Simulation summary

[SevenNet-0 (machine-learned potential)] alpha-WP2: unit cell volume = 178.6 Å³, number of atoms in the cell = 12
[MACE-MPA-0 (machine-learned potential)] t-LaNbO4: unit cell volume = 348.6 Å³, number of atoms in the cell = 24, volume per atom = 14.53 Å³
[r2SCAN] InAg2Sb (P4/mmm, tetragonal): unit cell volume = 94.98 Å³, number of formula units Z = 1
[BEEF-vdW] TiMoCN (P-6, hexagonal): unit cell volume (12 atoms) = 131.9 Å³
[r2SCAN+U] AgPb2Cu2V3O12 (I41/a, tetragonal): unit cell volume = 2074 Å³, number of atoms in the cell = 160, volume per atom = 12.96 Å³
[HSE06] Co3PdGe4 (C2/m): unit cell volume (16 atoms) = 217.7 Å³, volume per atom = 13.60 Å³
[r2SCAN+rVV10] SnMoO5 (P21/c, monoclinic): unit cell volume = 674.8 Å³, number of atoms in the cell = 56, volume per atom = 12.05 Å³
[PBEsol] W3VSi8 (C2/m, monoclinic): unit cell volume (24 atoms) = 317.4 Å³
[r2SCAN] TiAs2O7 (P21/c): unit cell volume (40 atoms) = 559.6 Å³
[PBEsol] InAlN2 (Pmc21): unit cell volume = 102.0 Å³, number of formula units Z = 2
[PBE] TaFeB3 (Cmcm, orthorhombic): unit cell volume (20 atoms) = 175.2 Å³
[rVV10] VTe5 (Cmcm, orthorhombic): unit cell volume (Z = 4) = 778.1 Å³
[r2SCAN] Li2HgSiC2 (I-42d, tetragonal): unit cell volume = 258.5 Å³, number of formula units Z = 4
[r2SCAN] Nb6FeNi (I4/mmm, tetragonal): unit cell volume (16 atoms) = 261.6 Å³
[LDA] Ge2N2O (Cmc21): unit cell volume = 272.8 Å³, number of atoms in the cell = 20
[SevenNet-l3i5 (machine-learned potential)] HgB2SnO6 (R-3, rhombohedral): unit cell volume (hexagonal axes) = 347.0 Å³, number of atoms in the cell = 30